Simulation summary

r2SCAN+rVV10 gives La6TcI10 (P-1) an energy of formation of -1.48 eV/atom.